Calculated properties

- perovskite YTiO₃: r2SCAN fit to orders spin-wave bandwidth (total-energy mapping method) 185 meV, θCW (fit to energies of magnetic configurations) 187 K, spin wave stiffness coefficient from exchange constants fitted to spin configurations 240 meV Å² [experiment: Curie-Weiss temperature = 33 K (magnetic susceptibility)]
- Rb₃Cr₄F₁₂ in R3̄m, no. 166: r2SCAN+U fit to orders spin-wave bandwidth (total-energy mapping method) 74 meV, θCW (fit to energies of magnetic configurations) 150 K, spin wave stiffness coefficient from exchange constants fitted to spin configurations 54 meV Å²
- PbMnCl₄ in I4₁/a, no. 88: r2SCAN+U fit to orders spin-wave bandwidth (total-energy mapping method) 1 meV, θCW (fit to energies of magnetic configurations) -13 K, magnon velocity vm by energy-mapping analysis 0.5 km/s, Néel temperature in the mean-field approximation from a fit to the energies of magnetic configurations 7 K
- chromium difluoride in P2₁/c, no. 14: r2SCAN+U fit to orders spin-wave bandwidth (total-energy mapping method) 12 meV, θCW (fit to energies of magnetic configurations) 47 K, spin wave stiffness coefficient from exchange constants fitted to spin configurations 11 meV Å²